According to DFT-PBEsol, Na-site Zn in tetragonal NaRbS in P4/nmm (site fraction 1/8) (remark: doubtful) has a total magnetization of the cell of 0.109 μ_B and a largest local magnetic moment (spin contribution) of 0.006 μ_B.
At the DFT-HSE06 level, cubic yttrium scandium gallium garnet (Y₃Sc₂Ga₃O₁₂) in Ia3̄d shows a calculated E_gap of 5.51 eV.
According to PBEsol+DMFT, hexagonal cesium trichlorovanadate(II) (CsVCl₃) in P6₃/mmc (+1.5% biaxial strain parallel to (0001)) has a largest persistent d-electron local moment in the paramagnet of 2.914 μ_B and an instantaneous d-shell moment (maximum over sites) of 3.005 μ_B.
At the DFT-HSE06 level, hexagonal Au₄AgSr in P6̄m2 shows a mean density of states in a window of roughly ±0.4 eV centred on EF of 0.277 states/eV per atom.
According to r2SCAN+D4, monoclinic CuSO₃ in C2/m has a largest local magnetic moment (spin contribution) of 0.616 μ_B.
According to DFT-r2SCAN, rhombohedral NiCo₃GeSi₃ in R3 has a lowest optical-branch frequency at the BZ center (negative for an imaginary mode) of 172.8 1/cm.
At the r2SCAN+SOC level, tetragonal Ni₃CoCa₂Ge₄ in P4̄m2 shows a MCA constant of -0.17 MJ/m³ and a magnetic anisotropy energy (MAE) of -0.17 meV per magnetic atom.
According to r2SCAN+rVV10, orthorhombic Ir₂TiO₇ in Pnna has a largest atomic magnetic moment of 0.30 μ_B, a magnetisation μ0M of 0.00 T, a magnitude of the spin polarisation of the Fermi-level density of states of 0.00 % and an energy of the lowest non-ferromagnetic order relative to the ferromagnetic state of -20 meV per magnetic atom.